First-principles data

PBE predicts that ZrSnS₄ (P4̄m2, tetragonal) has a unit-cell volume (Z = 1) of 132.1 Å³ and a volume per atom of 22.01 Å³.
PBEsol predicts that HfTiV₂Ge₂ (I4mm, tetragonal) has a unit-cell volume of 185.0 Å³ and a number of atoms in the cell of 12.
PET-OMat-S (machine-learned potential) gives SrCoO6Br (P312) a unit-cell volume of 115.7 Å³, a number of formula units Z of 1 and a volume per atom of 12.86 Å³.
r²SCAN+rVV10 predicts that CsIn₂Te₄ (P1̄, triclinic) has a unit-cell volume (Z = 2) of 572.3 Å³.
HSE06 gives Ag₂GeF₆ (P321, trigonal) a unit-cell volume (27 atoms) of 431.7 Å³.
HSE06 predicts that WCoGe (Pnma, orthorhombic) has a unit-cell volume of 157.0 Å³ and a number of atoms in the cell of 12.
PET-OMat-S (machine-learned potential) predicts that VGeO₂ (R3̄m, rhombohedral) has a unit-cell volume (hexagonal axes, 12 atoms) of 153.7 Å³.
r²SCAN+rVV10+SOC predicts that CsPb₂F₅ (I4/mmm, tetragonal) has a unit-cell volume (16 atoms) of 296.6 Å³.
PBEsol gives SrCuTeF (P4/nmm, tetragonal) a unit-cell volume of 159.8 Å³, a number of atoms in the cell of 8 and a volume per atom of 19.98 Å³.
r²SCAN+rVV10 predicts that alacranite (As8S9) (P2/c) has a unit-cell volume (34 atoms) of 855.8 Å³.
r²SCAN+rVV10 predicts that β-FeSe (P4/nmm, tetragonal) has a unit-cell volume (4 atoms) of 84.04 Å³.
WC gives Ca₂Pb (Fm3̄m, cubic) a unit-cell volume of 426.3 Å³ and a number of formula units Z of 4.
SOGGA gives ScTi2InC (P4/mmm) a unit-cell volume (Z = 1) of 78.91 Å³.
PBE gives CdHg₃Se₄ (P4̄3m, cubic) a unit-cell volume of 244.7 Å³ and a number of atoms in the cell of 8.
MS-B86bl predicts that Ta₂WCo₅ (Pmmm, orthorhombic) has a unit-cell volume (8 atoms) of 99.86 Å³ and a volume per atom of 12.48 Å³.
r²SCAN-L gives SbAs (R3m, rhombohedral) a unit-cell volume (hexagonal axes, 6 atoms) of 167.5 Å³ and a volume per atom of 27.91 Å³.
PET-OMAD-S (machine-learned potential) gives SrHfO3 (Amm2) a unit-cell volume of 137.8 Å³, a number of atoms in the cell of 10 and a volume per atom of 13.78 Å³.
vdW-DF3-opt2 gives Ba₂Cu₃O₅ (Cmmm, orthorhombic) a unit-cell volume (Z = 2) of 300.3 Å³ and a volume per atom of 15.02 Å³.
WC predicts that Mg2CdZnO4 (P3m1) has a unit-cell volume (8 atoms) of 104.0 Å³ and a volume per atom of 13.00 Å³.
PET-OMat-S (machine-learned potential) predicts that Co₅NiCu₁₀ (Amm2, orthorhombic) has a unit-cell volume of 367.2 Å³ and a number of atoms in the cell of 32.
r²SCAN+D3(BJ) gives La2GeI2 (P-3m1) a unit-cell volume (Z = 1) of 189.3 Å³.
PET-OMat-S (machine-learned potential) predicts that Ba₂PdLi (R3m, rhombohedral) has a unit-cell volume (hexagonal axes, Z = 3) of 486.5 Å³.
SevenNet-0 (machine-learned potential) gives Ge3Se5O (P1) a unit-cell volume (Z = 1) of 240.5 Å³.
PET-OMAD-S (machine-learned potential) predicts that GaAlAsSb (P3m1, trigonal) has a unit-cell volume of 103.6 Å³, a number of formula units Z of 1 and a volume per atom of 25.90 Å³.
PBEsol gives In2GeSiO7 (Cm) a unit-cell volume of 274.5 Å³ and a number of atoms in the cell of 22.
SevenNet-l3i5 (machine-learned potential) predicts that TlAu₂Sb (P4/mmm, tetragonal) has a unit-cell volume (Z = 1) of 101.1 Å³.
r²SCAN+rVV10 gives zinc blende MgSe (F4̄3m, cubic) a unit-cell volume (8 atoms) of 207.8 Å³.
PBEsol predicts that RhNiCu₂ (I4̄m2, tetragonal) has a unit-cell volume (Z = 2) of 94.01 Å³ and a volume per atom of 11.75 Å³.
PBEsol gives Al₂AsSb (F4̄3m, cubic) a unit-cell volume of 1667 Å³ and a number of formula units Z of 16.
r²SCAN predicts that Ga₂NP (P3m1, trigonal) has a unit-cell volume (8 atoms) of 124.7 Å³ and a volume per atom of 15.59 Å³.
rVV10 gives Sn2PbS3 (I4/mmm) a unit-cell volume (12 atoms) of 314.8 Å³.
r²SCAN predicts that Ca2MgAgN (P4/mmm) has a unit-cell volume of 102.1 Å³ and a number of atoms in the cell of 5.